Calculated properties

Formula; Symmetry; Theory; Result
FeIr₂Pd; #166; SevenNet-l3i5 (machine-learned potential); "elastic constant C44 52.14 GPa; Poisson's ratio (Hill average) 0.354; longitudinal speed of sound in a polycrystal 4.775 km/s; transverse speed of sound in a polycrystal 2.272 km/s; elastic Debye temperature 315.9 K"
LaSc₂Al₃; #123; DFT (r2SCAN); bulk modulus 68 GPa
Mg₃PdIn; #12; DFT (r2SCAN); "colour CIELAB (L*) 85; colour CIELAB (a*) -1; colour CIELAB (b*) -3; colour CIELAB (C*) 3"
Cu₃Au (110)/Au (110) junction, fit 4; -; r2SCAN+rVV10; "work of separation 2.98 J/m²; shortest distance across 2.50 Å; contact potential -0.675 eV"